compound & space group & theory & result \\
\hline
Rb2SnAsH & P21/m & r²SCAN+rVV10 & unit cell volume 309.7 Å³; number of atoms in the cell 10; volume per atom 30.97 Å³ \\
rhombohedral PtCoSi$_{4}$ & R$\bar{3}$m & MACE-MPA-0 (machine-learned potential) & conventional cell volume (hexagonal axes, Z = 3) 263.1 Å³; volume per atom 14.62 Å³ \\
Ti3AuAl2 & Cmmm & r²SCAN+SOC & unit cell volume 192.5 Å³; number of formula units Z 2 \\
tetragonal CuBS$_{2}$ & P$\bar{4}$m2 & DFT (PBE) & unit cell volume 57.32 Å³; number of formula units Z 1 \\
tetragonal SnGe$_{5}$ & P$\bar{4}$m2 & GFN1-xTB (tight binding) & unit-cell volume (Z = 2) 306.7 Å³ \\
monoclinic MgZn$_{2}$Be$_{2}$Se$_{5}$ & C2 & r²SCANh & conventional cell volume 418.0 Å³; number of formula units Z 2 \\
LaIn4 & Cmmm & r²SCAN+rVV10 & unit cell volume 528.6 Å³; number of formula units Z 4 \\
trigonal zirconium molybdate & P$\bar{3}$1c & r²SCAN+rVV10 & cell volume V (66 atoms) 1010 Å³; volume per atom 15.31 Å³ \\
cubic HgPb$_{2}$TeO$_{6}$ & Fm$\bar{3}$m & DFT (r2SCAN) & unit cell volume 579.3 Å³; number of atoms in the cell 40 \\
titanium nitride & - & PW91 & unit cell volume 76.75 Å³; number of formula units Z 4 \\
trigonal BaLa$_{3}$Al$_{8}$ & P3m1 & TM & volume of the conventional unit cell 270.7 Å³; number of formula units Z 1 \\
tetragonal boron phosphide & P4$_{2}$/mnm & DFT (r2SCAN) & unit cell volume 98.21 Å³; number of atoms in the cell 8 \\
triclinic Rb$_{8}$SiGeO$_{8}$ & P1 & DFT (PBEsol) & unit cell volume 366.4 Å³; number of atoms in the cell 18 \\
LaGeBO5 & P31 & DFT (r2SCAN) & cell volume V (Z = 3) 292.6 Å³ \\
rhombohedral ZrMoC$_{2}$ & R$\bar{3}$m & DFT (r2SCAN) & unit cell volume (hexagonal axes) 138.1 Å³; number of formula units Z 3 \\
orthorhombic LaWO$_{4}$ & Cmmm & DFT (PBEsol) & conventional cell volume 170.8 Å³; number of formula units Z 2 \\